Compound	Space group	System	Theory	Result
Mg2SnCdTe4	C2/m	-	PET-MAD-S 1.6 (machine-learned potential)	atomic volume 28 Å3/atom
monoclinic Ca3Pt2As4	No. 12	-	r²SCAN	single-crystal elastic constant C44 32.5 GPa; single-crystal elastic constant C55 57.0 GPa; single-crystal elastic constant C66 26.2 GPa; single-crystal elastic constant C15 -20.2 GPa; single-crystal elastic constant C25 -29.7 GPa; single-crystal elastic constant C35 -26.5 GPa
orthorhombic In4NAs3	No. 38	neutral antisite In on the As sublattice (In_As) (site 1 of 2), 32-atom simulation cell	GGA-PBEsol	electronic density of states near the Fermi level (within about 0.4 eV) 0.200 states/eV per atom
zincblende GaAs	No. 216	pair made of substitutional Sn on the Ga site and substitutional Se on the As site (Sn_Ga–Se_As)	HSE	net spin moment at charge +2 0 Bohr magnetons; net spin moment at charge 0 0 Bohr magnetons